According to r2SCAN, tetragonal Ru4CuGa5 (P4/mmm) has a magnetisation of 0.029 T and a spin polarisation at Fermi level of -15 %.
At the r2SCAN level, hexagonal CaY2Mg6 (P6/mmm) shows a magnetisation of 0.033 T and a spin polarisation at Fermi level of 1 %.
At the r²SCAN+U+rVV10 level, triclinic C6H12K2MnN8O16 (P-1) shows a magnetisation of 0.13 T.
According to r²SCAN+U, ZnNi7Fe16O32 (P1) has a magnetisation of 0.48 T.
According to r2SCAN, monoclinic ordered Sr1.5Ca3.5Ga2 (C2/m) has a magnetisation of 0.001 T and a spin polarisation at Fermi level of 71 %.
At the r²SCAN+rVV10 level, C24H16Cu4N30 (P-1) shows a magnetisation of 0.059 T.
At the r2SCAN level, Fe2Pd9Cu (P4/mmm) shows a magnetisation of 0.66 T and a spin polarisation at Fermi level of -52 %.
At the r²SCAN+U level, cubic Fr2MnF6 (Fm-3m) shows a magnetisation of 0.18 T.
At the r²SCAN+U level, orthorhombic MnIrO4 (Pnc2) shows a magnetisation of 0.40 T and a spin polarisation at Fermi level of 49 %.
According to r²SCAN+U, orthorhombic La2MnSbO7 (Imma) has a magnetisation of 0.31 T.
At the r2SCAN level, orthorhombic Fe2Co2Pt3 (Cmmm) shows a magnetisation of 1.42 T and a spin polarisation at Fermi level of -38 %.
According to r2SCAN, trigonal ordered W0.25Mo0.75Fe2 (P3m1) has a magnetisation of 1.59 T and a spin polarisation at Fermi level of -1 %.
At the r²SCAN+U level, monoclinic CuSeO4 (C2/c) shows a magnetisation of 0.14 T.
At the r2SCAN level, tetragonal NiRh4Cu (P4/mmm) shows a magnetisation of 0.41 T and a spin polarisation at Fermi level of 9 %.
According to r2SCAN, trigonal Am2O2Se (P-3m1) has a magnetisation of 1.49 T and a spin polarisation at Fermi level of 100 %.
At the r²SCAN+U level, Mg5Ti13O30 (Cm) shows a magnetisation of 0.042 T.
At the r²SCAN+rVV10 level, monoclinic Na3Pu2Cl8 (C2/m) shows a magnetisation of 0.36 T.
At the r²SCAN+U level, CoPtSbO6 (P-31c) shows a magnetisation of 0.46 T and a spin polarisation at Fermi level of -90 %.
According to r²SCAN+U, monoclinic Li4MnTaO6 (C2) has a magnetisation of 0.42 T.
According to r2SCAN, orthorhombic ZnCrN2 (Pna2_1) has a magnetisation of 0.52 T and a spin polarisation at Fermi level of 100 %.
According to r2SCAN, monoclinic SrCePuN3 (P2_1/m) has a magnetisation of 0.57 T.
At the r2SCAN level, monoclinic Ag2SnF7 (C2/c) shows a magnetisation of 0.086 T.
At the r²SCAN+rVV10 level, trigonal LuCoI (P-3m1) shows a magnetisation of 0.17 T and a spin polarisation at Fermi level of -18 %.
According to r2SCAN, trigonal Ba3YHf2O9 (P-3m1) has a magnetisation of 0.050 T and a spin polarisation at Fermi level of -93 %.
At the r²SCAN+rVV10 level, triclinic C16H20NiO10 (P-1) shows a magnetisation of 0.059 T.
At the r2SCAN level, Rh2FeSi (P4/mmm) shows a magnetisation of 0.85 T and a spin polarisation at Fermi level of -36 %.
At the r2SCAN level, tetragonal Fe2Rh3 (I4/mmm) shows a magnetisation of 1.69 T and a spin polarisation at Fermi level of -17 %.
According to r2SCAN, trigonal RbKPuF6 (P-31c) has a magnetisation of 0.24 T.
At the r2SCAN level, tetragonal FeNi6Zn (P4/mmm) shows a magnetisation of 0.87 T and a spin polarisation at Fermi level of -32 %.
At the r²SCAN+U level, monoclinic V5O12 (C2) shows a magnetisation of 0.060 T.
At the r²SCAN+U level, cubic La8CuMn7O24 (Pm-3m) shows a magnetisation of 0.64 T and a spin polarisation at Fermi level of 100 %.
According to r2SCAN, FeCoNi (I4mm) has a magnetisation of 1.92 T and a spin polarisation at Fermi level of -54 %. As measured, FeCoNi (Fm-3m) has a saturation magnetisation of 1.316 T (polycrystal).